Calculated properties

r2SCAN predicts that MoRh (P4/mmm, #123) has a CIELAB lightness L* of 85, a CIELAB red-green coordinate a* of 1, a b* value of -1 and a C* value in CIELAB color space of 1. r2SCAN gives La2MgAl3 (R-3m) a CIELAB lightness L* of 84, a CIELAB red-green coordinate a* of -3, a b* value of 1 and a C* value in CIELAB color space of 3. r2SCAN predicts that Fe15Co (Pm-3m, #221) has a CIELAB lightness L* of 77, a CIELAB red-green coordinate a* of 0.00, a b* value of 2 and a C* value in CIELAB color space of 2. r2SCAN predicts that Pd2RhSi (Fmmm, #69) has a CIELAB lightness L* of 82, a CIELAB red-green coordinate a* of -1, a b* value of 1 and a C* value in CIELAB color space of 2.